{"compound": "TbNi4Au", "space_group": "F-43m", "method": "DFT-r2SCAN", "average Bader charge of Tb [e]": 1.56, "average Bader charge of Ni [e]": -0.22, "average Bader charge of Au [e]": -0.69}
{"compound": "Ba2Pd4GaSb3", "space_group": "P-4m2", "method": "DFT-r2SCAN", "average Bader charge of Ba [e]": 1.28, "average Bader charge of Pd [e]": -0.64, "average Bader charge of Ga [e]": 0.23, "average Bader charge of Sb [e]": -0.09}